DFT results

Ag3CuF8 (C222, no. 21) was studied in r2SCAN+U, where its silver 4d occupation number per atom equals 9.3, its normalized first moment of the occupied Ag 4d projected density of states about the VBM equals -2.48 eV, its copper 3d occupation number per atom equals 9.1, its normalized first moment of the occupied Cu 3d projected density of states about the VBM equals -3.04 eV, its fluorine 2p occupation number per atom equals 5.6 and its normalized first moment of the occupied F 2p projected density of states about the VBM equals -3.28 eV. Within DFT-r2SCAN, Co4GeAs3 (Pm, no. 6) is found to have an arsenic 4s occupation number per atom of 1.6, an occupied As 4s band center relative to the Fermi level of -12.17 eV, an arsenic 4p occupation number per atom of 3.5 and an occupied As 4p band center relative to the Fermi level of -4.81 eV. SiH2S (Pmmn) was studied in r2SCAN+rVV10, where its silicon 3p occupation number per atom equals 2.2, its hydrogen 1s occupation number per atom equals 1.1, its normalized first moment of the occupied H 1s projected density of states about the VBM equals -3.65 eV, its sulfur 3p occupation number per atom equals 4.6 and its normalized first moment of the occupied S 3p projected density of states about the VBM equals -2.09 eV. La2CuSi2 (C2/m, no. 12) was studied in DFT-r2SCAN, where its silicon 3p occupation number per atom equals 3.0 and its occupied Si 3p band center relative to the Fermi level equals -2.46 eV. Within DFT-r2SCAN, YTaCo2 (P4/mmm) is found to have an yttrium 4d occupation number per atom of 2.4, an occupied Y 4d band center relative to the Fermi level of -2.11 eV, a tantalum 5d occupation number per atom of 4.1, an occupied Ta 5d band center relative to the Fermi level of -2.94 eV, a cobalt 3d occupation number per atom of 7.7 and an occupied Co 3d band center relative to the Fermi level of -2.57 eV. Ta14WFe (Cmmm) was studied in DFT-r2SCAN, where its tantalum 5d occupation number per atom equals 4.0, its occupied Ta 5d band center relative to the Fermi level equals -1.85 eV, its tungsten 5d occupation number per atom equals 5.1, its occupied W 5d band center relative to the Fermi level equals -2.04 eV, its iron 3d occupation number per atom equals 6.7 and its occupied Fe 3d band center relative to the Fermi level equals -2.03 eV. Within r2SCAN+rVV10, Ba5PdP (P21/m, no. 11) is found to have a barium 5p occupation number per atom of 6.0, an occupied Ba 5p band center relative to the Fermi level of -14.32 eV, a palladium 4d occupation number per atom of 9.7, an occupied Pd 4d band center relative to the Fermi level of -2.77 eV, a phosphorus 3p occupation number per atom of 5.0 and an occupied P 3p band center relative to the Fermi level of -1.97 eV. Within DFT-r2SCAN, La2CrB10 (Pbam, no. 55) is found to have a lanthanum 5d occupation number per atom of 1.7, an occupied La 5d band center relative to the Fermi level of -4.19 eV, a lanthanum 4f occupation number per atom of 0.2, an occupied La 4f band center relative to the Fermi level of -2.48 eV, a chromium 3d occupation number per atom of 4.8 and an occupied Cr 3d band center relative to the Fermi level of -2.51 eV. Within DFT-r2SCAN, Mg5NiCu4 (P4/mmm, no. 123) is found to have a nickel 3d occupation number per atom of 9.1, an occupied Ni 3d band center relative to the Fermi level of -1.64 eV, a copper 3d occupation number per atom of 9.9 and an occupied Cu 3d band center relative to the Fermi level of -3.20 eV. Within r2SCAN+rVV10, RbMg4Bi2As (P4/mmm, no. 123) is found to have an arsenic 4s occupation number per atom of 1.8, a normalized first moment of the occupied As 4s projected density of states about the VBM of -11.02 eV, an arsenic 4p occupation number per atom of 5.0 and a normalized first moment of the occupied As 4p projected density of states about the VBM of -3.04 eV. Within r2SCAN+rVV10, NO3Br (bromine nitrate) (P212121, no. 19) is found to have a nitrogen 2p occupation number per atom of 1.8, a normalized first moment of the occupied N 2p projected density of states about the VBM of -8.51 eV, a bromine 4p occupation number per atom of 4.6, a normalized first moment of the occupied Br 4p projected density of states about the VBM of -1.52 eV, an oxygen 2p occupation number per atom of 4.3 and a normalized first moment of the occupied O 2p projected density of states about the VBM of -4.19 eV. Ba3Sn2Ge4 (C2/m, no. 12) was studied in DFT-r2SCAN, where its barium 5p occupation number per atom equals 5.9, its occupied Ba 5p band center relative to the Fermi level equals -14.16 eV, its tin 5s occupation number per atom equals 1.5, its occupied Sn 5s band center relative to the Fermi level equals -7.50 eV, its tin 5p occupation number per atom equals 3.0 and its occupied Sn 5p band center relative to the Fermi level equals -2.74 eV. Y3Pd2Al9 (Immm, no. 71) was studied in DFT-r2SCAN, where its yttrium 4d occupation number per atom equals 2.2, its occupied Y 4d band center relative to the Fermi level equals -2.34 eV, its palladium 4d occupation number per atom equals 9.3, its occupied Pd 4d band center relative to the Fermi level equals -4.10 eV, its aluminum 3p occupation number per atom equals 2.2 and its occupied Al 3p band center relative to the Fermi level equals -3.30 eV. Within DFT-r2SCAN, Mg2Al3Sn (R-3m, no. 166) is found to have an aluminum 3p occupation number per atom of 2.5, an occupied Al 3p band center relative to the Fermi level of -3.95 eV, a tin 5s occupation number per atom of 1.5, an occupied Sn 5s band center relative to the Fermi level of -7.25 eV, a tin 5p occupation number per atom of 3.2 and an occupied Sn 5p band center relative to the Fermi level of -3.37 eV. Within DFT-r2SCAN, Ni3Pd2Pt3 (C2/m, no. 12) is found to have a nickel 3d occupation number per atom of 8.7, an occupied Ni 3d band center relative to the Fermi level of -2.20 eV, a palladium 4d occupation number per atom of 9.3, an occupied Pd 4d band center relative to the Fermi level of -3.07 eV, a platinum 5d occupation number per atom of 9.0 and an occupied Pt 5d band center relative to the Fermi level of -3.55 eV. Within DFT-r2SCAN, CaPdZnGe2 (I-4m2, no. 119) is found to have a palladium 4d occupation number per atom of 9.4, an occupied Pd 4d band center relative to the Fermi level of -3.34 eV, a zinc 3d occupation number per atom of 10, an occupied Zn 3d band center relative to the Fermi level of -7.60 eV, a germanium 4s occupation number per atom of 1.5 and an occupied Ge 4s band center relative to the Fermi level of -8.94 eV.